F3 In1 Mn1 (space group Pm-3m) | r2SCAN+U | electrons per atom (filled shells, F 2p) 5.7 | band centre from the valence band top (filled shells, F 2p) -4.05 eV
Cu1 Ga1 S4 Sn1 (space group I-4) | DFT-r2SCAN (remark: signs depend on the cell's orientation) | electrons' part of the Pockels coefficient (r63) 1.65 pm/V | electrons' part of the Pockels coefficient (r41) 1.75 pm/V | electrons' part of the Pockels coefficient (r13) -1.87 pm/V | electrons' part of the Pockels coefficient (r51) -1.99 pm/V
LuGe (space group Cmcm) | DFT-PBEsol | volume 20 Å³/atom
KAg2VO4 (space group C2/c) | DFT-HSE06 | calculated least direct gap 3.25 eV
Ta2B(101) on top of K2SO4(001) | r2SCAN+rVV10 with HSE06 band edges (remark: this method failed a lab check: a barrier's change between two metals on one substrate) | electron barrier 1.87 eV | hole barrier 5.71 eV
As1 Bi1 Se3 (space group P2_1/m) | HSE06 with spin–orbit coupling | undoped Seebeck coefficient (best conducting, 300 K) -171 μV/K | undoped Seebeck coefficient (second, 300 K) 226 μV/K | undoped Seebeck coefficient (second, 600 K) 209 μV/K | undoped Seebeck coefficient (second, 900 K) 142 μV/K
monazite LaPO4 | DFT-HSE06 | static dielectric constant 12; vs expt.: static permittivity = 11.1 (ceramic, at microwave frequency)
O3 W1(010) slab (space group Pbcm), outermost layer O, subsurface W | DFT-r2SCAN | calculated gap at face 1.90 eV
fluorite EuF2(110) slab, outermost layer a half layer of EuF2, subsurface EuF2 | DFT-r2SCAN | outer atoms move out from slab middle (Eu) -0.16 Å | outer atoms move out from slab middle (F) -0.13 Å
CdSnSTe (space group Cm) | PET-OMat-S (machine-learned potential) | shear modulus (Hill average) 8.36 GPa | Young's modulus (Hill average) 21.91 GPa | Poisson's ratio (Hill average) 0.310 | longitudinal speed of sound in a polycrystal 2.286 km/s | transverse speed of sound in a polycrystal 1.199 km/s | elastic Debye temperature 131.7 K
Li2 Np1 Pu1 S4 (space group P2/m) | DFT-r2SCAN | mean Bader charge (Li) 0.91 e | mean Bader charge (Np) 1.87 e | mean Bader charge (Pu) 1.78 e | mean Bader charge (S) -1.37 e
Li1 Te2 Y1 (space group P-3m1) | DFT-r2SCAN | volume 29 Å³/atom
Ag1 Al4 Ge3 Sr2 (space group P-4m2) | DFT-r2SCAN | electrons per atom (filled shells, Ge 4p) 3.2 | band centre from the Fermi level (filled shells, Ge 4p) -3.80 eV
Bi1 Nb3 (space group Pm-3n) | DFT-r2SCAN | highest mode slope 3.5 cm-1/GPa | highest mode Gruneisen parameter 2.83 | least Gruneisen parameter of modes from 50 cm-1 1.4 | bulk modulus 168 GPa
4H-SiC, vanadium substitutional on Si complexed with a Sc substitutional on Si | DFT-HSE06 | binding energy (positive if they attract) (Sc_Si(0) + V_Si(+1) → Sc_Si–V_Si(+1)) 0.42 eV | binding energy (positive if they attract) (Sc_Si(-1) + V_Si(+1) → Sc_Si–V_Si(0)) 0.84 eV | binding energy (positive if they attract) (Sc_Si(-1) + V_Si(0) → Sc_Si–V_Si(-1)) 0.29 eV | binding energy (positive if they attract) (Sc_Si(-1) + V_Si(-1) → Sc_Si–V_Si(-2)) -0.46 eV
cubic BP, at 600 K | DFT-r2SCAN | cubic forces at classical thermal displacements percent of harmonic 15 | four phonon percent of heat carrying phonons scattering 6 | tunnelling percent of conductivity 0.00